Calculated properties

According to DFT-r2SCAN, monoclinic La4Zr3ScBi2Sb2 [C2] (remark: doubtful: the cell and its end members may not have kept one structure) has an energy of mixing from La2Sc2BiSb and La2Zr2BiSb in the I4mm structure of 16.26 meV/atom.